Computed values

[HSE06] orthorhombic Al3 As1 In1 P1 Sb2 [Amm2]: cell volume = 425.1 Å³, number of formula units Z = 2, volume per atom = 26.57 Å³
[PET-MAD-S 1.6 (machine-learned potential)] rhombohedral Au-Cu-Sn compound AuCuSn₂ [R3]: unit-cell volume (hexagonal axes, 36 atoms) = 751.4 Å³
[r²SCAN+U] orthorhombic nickel(III) phosphate (NiPO₄) [Cmcm]: conventional cell volume = 253.0 Å³, number of atoms in the cell = 24
[r2SCAN] rock-salt zirconium carbide [Fm3̄m]: unit cell volume (Z = 4) = 104.7 Å³
[r²SCAN+D3(BJ)-ATM] SrAuBi [P-6m2]: unit cell volume = 90.41 Å³, number of formula units Z = 1, volume per atom = 30.14 Å³
[PBEsol] tetragonal Be1 Cu2 Si1 Te4 [I4̄2m]: unit cell volume = 392.7 Å³, number of formula units Z = 2
[PBEsol] orthorhombic Cs3 H4 Po4 Rb1 [Imm2]: unit-cell volume = 835.8 Å³, number of atoms in the cell = 24, volume per atom = 34.82 Å³
[r2SCAN] Rb2CaCdF6 [P4/mcc]: cell volume (20 atoms) = 346.0 Å³
[r2SCAN] rhombohedral Al2 In2 P1 Sb3 [R3m]: volume of the unit cell (hexagonal axes, 24 atoms) = 715.7 Å³
[PBE] Ho2NiB10 [Pbam]: unit-cell volume (Z = 2) = 253.0 Å³
[r²SCANh] monoclinic Ag6 Al11 Cu6 S24 Tl1 [C2]: unit cell volume (Z = 2) = 1920 Å³
[EAM (force field)] Co3Ag2Cu [P3m1]: volume of the unit cell = 161.8 Å³, number of atoms in the cell = 12
[r²SCAN+rVV10] orthorhombic Co2 Se1 Te1 [Pmmn]: volume of the conventional unit cell = 134.4 Å³, number of formula units Z = 2
[r2SCAN] tetragonal Zr-Rh-Pd-Zn compound ZrRhPdZn [I4̄m2]: cell volume V = 125.6 Å³, number of atoms in the cell = 8
[CHGNet 0.3.0 (machine-learned potential)] CdZnO2 [Cm]: unit cell volume = 350.3 Å³, number of atoms in the cell = 24
[r2SCAN] Ca7CoN6 [Pbcn]: volume of the conventional unit cell = 862.4 Å³, number of formula units Z = 4
[mBEEF] LiNbOsSi [F-43m]: volume of the conventional unit cell (16 atoms) = 214.9 Å³, volume per atom = 13.43 Å³
[r2SCAN] monoclinic lead tin selenide Pb₂SnSe₃ [C2/m]: cell volume = 690.7 Å³, number of atoms in the cell = 24
[PBEsol] fcc iridium: unit cell volume = 56.20 Å³, number of atoms in the cell = 4
[r2SCAN] orthorhombic strontium iron oxide Sr₃Fe₂O₅ [Immm]: volume of the conventional unit cell (20 atoms) = 289.0 Å³, volume per atom = 14.45 Å³
[r²SCAN+rVV10] Na5AuSb2 [R-3m]: volume of the conventional unit cell (hexagonal axes, Z = 3) = 643.7 Å³
[HSE06] tetragonal scandium manganese germanide ScMnGe [P4/nmm]: cell volume = 110.0 Å³, number of atoms in the cell = 6
[PET-OMat-S (machine-learned potential)] monoclinic niobium aluminum nitride Nb₄AlN₅ [C2/m]: unit-cell volume = 210.7 Å³, number of atoms in the cell = 20
[PET-OMat-S (machine-learned potential)] trigonal bismuth gallium aluminum arsenide BiGa₂Al₃As₆ [P3m1]: unit-cell volume = 306.2 Å³, number of atoms in the cell = 12, volume per atom = 25.51 Å³
[r2SCAN] triclinic Ti-Ni-Ga compound Ti₆Ni₅Ga [P1̄]: unit-cell volume (12 atoms) = 165.4 Å³, volume per atom = 13.78 Å³
[r2SCAN] hexagonal strontium silver antimonide SrAgSb [P6₃/mmc]: unit-cell volume = 171.5 Å³, number of formula units Z = 2
[r2SCAN] orthorhombic hafnium boride Hf₃B₄ [Immm]: unit cell volume (14 atoms) = 162.4 Å³, volume per atom = 11.60 Å³
[rSCAN] monoclinic beryllium cadmium mercury selenide BeCdHgSe₃ [Cm]: cell volume (12 atoms) = 294.7 Å³
[r2SCAN] orthorhombic tantalum tungsten silicide Ta₂WSi₆ [C222]: volume of the conventional unit cell = 252.5 Å³, number of atoms in the cell = 18
[MACE-MPA-0 (machine-learned potential)] tetragonal cadmium tin telluride CdSn₃Te₄ [P4/mmm]: cell volume = 254.3 Å³, number of formula units Z = 1
[vdW-DF2] orthorhombic rubidium potassium palladium bromide RbKPdBr₄ [Pmmm]: unit cell volume (Z = 1) = 252.1 Å³
[r2SCAN] orthorhombic Sc-Pd-Al compound ScPdAl₂ [Cmcm]: cell volume V (16 atoms) = 276.8 Å³